Task: estimate the PBE result for S7V12 [P-6, No. 174].
Answer: theoretical density 5.83 g/cm^3, energy above the convex hull of competing phases 111 meV/atom, cohesive energy 5.20 eV per atom and DOS at the Fermi level 0.81 per eV per atom